Simulation summary

PdNiBaO₄ in Imma, #74 / r2SCAN+U / net magnetization: 0.29 μB per atom
AlCu₂LaS₄ in I222, #23 / DFT (r2SCAN) / refractive index na (E ∥ a): 2.834 / n (E ∥ b): 2.875 / nc: 2.720
Fr₅Sb₂Br₁₂ in C2/m, #12 / r2SCAN+rVV10 / Sb local moment: 0.07 Bohr magnetons
PbSiO3 in Pmmn / r2SCANh / energy at which optical absorption first reaches 10 per micrometre: 5.145 eV / R(589 nm): 11.88 % / 589 nm refractive index: 2.052 / extinction coefficient κ (λ = 589 nm): 0.000 / 193 nm refractive index: 2.529 / extinction coefficient κ (λ = 193 nm): 1.046; vs experiment: PbSiO3 (monoclinic): refractive index = 1.961 (at 589 nm, anisotropic crystal)
C₁₂H₂₀Ge₂O₂ in P2₁/c, #14 / hybrid DFT (HSE06) / calculated minimum direct band gap: 2.71 eV / calculated SOC-corrected band gap: 2.64 eV
Im-3m W(110) on Fm-3m MgO(100), fit 2 / r2SCAN+rVV10 with HSE06 band edges (remark: this method failed a lab check: a barrier's change between two metals on one substrate) / n-type Schottky barrier height: 3.21 eV / p-type Schottky barrier height: 3.49 eV
V₂CoO₆ in P2₁/c, #14 / r2SCAN+U / paramagnetic Curie–Weiss temperature: 2.7 K
In2GaAlSb4 in I-4, (102) surface / DFT (r2SCAN) / surface energy σ: 0.52 J/m²